Simulation summary

## Ga2Pt3Nd (space group P6/mmm, #191)
r²SCAN results
shear modulus: 78 GPa
E-modulus: 203 GPa

## Rh3RuTi4 (space group P4/mmm, #123)
r²SCAN results
shear modulus: 45.2 GPa
E-modulus: 127 GPa
Poisson's ratio ν: 0.40
ρ: 8.52 g/cc
K: 211 GPa
universal anisotropy index (5G_V/G_R + K_V/K_R − 6): 3.0

## Fe2CaP2 (space group I4/mmm, #139)
r²SCAN results
shear modulus: 40.2 GPa
E-modulus: 98.9 GPa
Poisson's ratio ν: 0.23
ρ: 4.43 g/cc
K: 53.3 GPa
universal anisotropy index (5G_V/G_R + K_V/K_R − 6): 1.6

## Sn2Mg2AsP3 (space group C2, #5)
r²SCAN results
shear modulus: 28 GPa
E-modulus: 73 GPa